Pm-3m TbHg(110) on top of F-43m AlSb(110) was studied in r²SCAN+rVV10 (remark: this method failed a lab check: work of separation), where its ideal work of separation (W_sep) equals 1.48 J/m².

CuPtNi3 (R3m, rhombohedral) (at a pressure of 2.5 GPa) was studied in DFT-PBEsol, where its mean density of states in a window of roughly ±0.2 eV centred on E_F equals 1.366 states/eV per atom, its spin polarization P close to the Fermi level equals -70.64 % and its maximum spin magnetic moment on a single atom equals 0.707 μB.

Within r²SCAN with HSE06 band edges, a N interstitial (N_{i}) in GaSr3N3 (P63/m, hexagonal) (Δμ at the growth limit of lowest defect ΔH_f) is found to have a defect formation energy of the 0 charge state for E_F at the valence band edge of 2.29 eV, a defect formation energy of the -1 charge state for E_F at the valence band edge of 3.97 eV and a defect formation energy of the -2 charge state for E_F at the valence band edge of 6.11 eV.

ZnCu4Ir (Cmmm, orthorhombic) was studied in DFT-r2SCAN, where its nearest-neighbour Cu–Cu distance equals 2.51 Å and its nearest-neighbour bond length d(Ir–Zn) equals 2.60 Å.

Within DFT-r2SCAN, YbFe2Ge2 (I4/mmm) is found to have an electronic DOS at the Fermi energy of 0.94 per eV per atom.

Within DFT-HSE06, Sn at the In position (Sn_{In}) in WIn6O12 (R-3, rhombohedral) (remark: further charges may be stable) is found to have a donor level (+/0) above E_v of 3.64 eV and a donor level (+/0) below E_c of 0.12 eV.

IrTa(001) surface (Pmma, orthorhombic) (outermost layer Ta, subsurface 2 Ir) was studied in DFT-r2SCAN, where its out-of-plane displacement of outer tantalum atoms (positive away from the slab centre) equals -0.25 Å.

VRh2Pt (Amm2) was studied in DFT-r2SCAN, where its average volume of vanadium atoms by Bader partitioning equals 9.0 Å³, its average volume of rhodium atoms by Bader partitioning equals 14.7 Å³ and its average volume of platinum atoms by Bader partitioning equals 16.7 Å³.

Within DFT-r2SCAN, Hf4Se (I-42d, tetragonal) is found to have a number of electrons in occupied 5d states per Hf atom of 3.1, a normalized first moment of the occupied Hf 5d projected density of states about E_F of -1.71 eV, a number of electrons in occupied 4p states per Se atom of 4.3 and a normalized first moment of the occupied Se 4p projected density of states about E_F of -5.81 eV.

ordered Mg0.5Zn0.5Al (I4/mmm, tetragonal) was studied in DFT-r2SCAN, where its Bader partial charge averaged over Mg sites equals 1.55 e, its Bader partial charge averaged over Zn sites equals -0.78 e and its Bader partial charge averaged over Al sites equals -0.38 e.

In2RhMg (Cmcm, orthorhombic) was studied in DFT-r2SCAN, where its principal component of the electric field gradient at the magnesium site equals -2.13 ×10²¹ V/m², its Mg-site field-gradient asymmetry parameter equals 0.92, its magnitude of the Mg quadrupole coupling constant equals 10.2 MHz, its highest NQR transition frequency for Mg equals 2.74 MHz, its principal component of the electric field gradient at the rhodium site equals 2.37 ×10²¹ V/m² and its Rh-site field-gradient asymmetry parameter equals 0.66.

Within r²SCAN+rVV10, I4/mmm SnF4(001) on top of I4/m Ba2CaWO6(001) is found to have an ideal work of separation (W_sep) of 0.477 J/m², a minimum atom–atom distance between film and substrate of 2.74 Å and a dipole potential step across the interface of 3.01 eV.